With r²SCAN, we obtain for Mo2CuGa5 (space group #65) an energy above the ground-state hull of 72 meV/atom, an E_coh of 3.79 eV atom⁻¹, an electronic DOS g(E_F) of 0.09 per eV per atom, a band value of the electronic specific heat coefficient of 1.76 mJ/(mol K²) and a calculated density of 8.67 g/cm3. Calculations on Sc3ZrNi (space group C2/m) with r²SCAN yield an energy above the ground-state hull of 79 meV/atom, an E_coh of 4.62 eV atom⁻¹, an electronic DOS g(E_F) of 1.08 per eV per atom, a band value of the electronic specific heat coefficient of 12.70 mJ/(mol K²) and a calculated density of 4.57 g/cm3.